Simulation summary

Q: What does HSE06 give for Cd4SSe4Zn [Imm2]?
A: The volume of the unit cell is 540.1 Å³ and the number of atoms in the cell is 20.

Q: What does rev-vdW-DF2 give for MnPtS4 [C2/m]?
A: The volume of the unit cell is 212.8 Å³, the number of atoms in the cell is 12 and the volume per atom is 17.73 Å³.